{"formula": "V7Rh6", "sg": "R-3m", "xc": "SevenNet-0 (machine-learned potential)", "unit cell volume (hexagonal axes) [Å³]": 568.3, "number of atoms in the cell": 39, "volume per atom [Å³]": 14.57}
{"formula": "NbZr2NaN4", "sg": "Cmmm", "xc": "r2SCAN", "unit cell volume (16 atoms) [Å³]": 187.2}
{"formula": "WRb2Br2F4", "sg": "I4/mmm", "xc": "r2SCAN+U+rVV10", "unit cell volume [Å³]": 410.4, "number of atoms in the cell": 18}
{"formula": "TaNb2MoP4", "sg": "Pmm2", "xc": "r2SCAN+D3(BJ)-ATM", "unit cell volume (Z = 1) [Å³]": 123.2}
{"formula": "Zr3GeO8", "sg": "I-42m", "xc": "PET-OMat-S+D3(BJ) (machine-learned potential)", "unit cell volume (24 atoms) [Å³]": 265.0}
{"formula": "gallium(III) antimonide", "sg": "I-4m2", "xc": "PET-MAD-S 1.6 (machine-learned potential)", "unit cell volume [Å³]": 93.75, "number of formula units Z": 2}
{"formula": "Al2PtIrMg4", "sg": "P-6m2", "xc": "PBEsol", "unit cell volume (Z = 1) [Å³]": 139.8}
{"formula": "NiPd3Si2", "sg": "P-4m2", "xc": "PBEsol", "unit cell volume [Å³]": 86.30, "number of formula units Z": 1, "volume per atom [Å³]": 14.38}
{"formula": "BiPd12Mn2Sb", "sg": "I4/mmm", "xc": "PBEsol", "unit cell volume (Z = 2) [Å³]": 490.2}
{"formula": "Pd5AuAg2", "sg": "P2/m", "xc": "r2SCAN", "unit cell volume (8 atoms) [Å³]": 126.0, "volume per atom [Å³]": 15.75}
{"formula": "monoclinic potassium hexafluoroyttrate", "xc": "r2SCAN", "unit cell volume [Å³]": 369.6, "number of formula units Z": 2, "volume per atom [Å³]": 18.48}
{"formula": "Zr2Hf", "sg": "C2/m", "xc": "r2SCAN", "unit cell volume [Å³]": 277.7, "number of atoms in the cell": 12}